When ScZrVMn (space group Pmmm) is calculated with SevenNet-l3i5 (machine-learned potential) (remark: not the ground state), the unit cell volume is 70.04 Å³ and the number of atoms in the cell is 4.

When trigonal GaInSb₂ (space group P3m1) is calculated with r2SCAN, the volume of the conventional unit cell (4 atoms) is 128.1 Å³ and the volume per atom is 32.03 Å³.

When tetragonal NiIr₂ (space group I4/mmm) is calculated with SevenNet-l3i5 (machine-learned potential), the unit-cell volume is 81.30 Å³, the number of atoms in the cell is 6 and the volume per atom is 13.55 Å³.

We ran r2SCAN+rVV10 on tetragonal ZnK₂P₂O₇ (space group P4₂/mnm) and found that its volume of the conventional unit cell (Z = 4) is 685.9 Å³ and its volume per atom is 14.29 Å³.